| Compound | Symmetry | Functional | Result |
|---|---|---|---|
| KN₃O₄ | P2₁/c | r2SCAN | 3p orbital population per K atom (occupied states) 6.0; K 3p-band center vs. VBM (occupied states) -10.80 eV; 2p orbital population per N atom (occupied states) 2.2; N 2p-band center vs. VBM (occupied states) -5.00 eV; 2p orbital population per O atom (occupied states) 4.4; O 2p-band center vs. VBM (occupied states) -2.72 eV |
| MnP4O12 | P21/c | r²SCAN+U | ΔEf -2.21 eV/atom |